First-principles data

compound & space group & system & functional & resistivity's change with a tenth of the assumed scattering rate [%] & paramagnet's power factor at 600 K by DMFT [μW/(cm K²)] & paramagnet's electronic thermal conductivity at 600 K by DMFT [W/(m K)] \\
\hline
RhFe3 & #123 & j: 1.1, double counting: fixed, bands: r2scan, kelvin: 600 & r2SCAN+DMFT at 600 K with J = 1.1 eV and a fixed double counting & 6 & 0.0 & 15.2 \\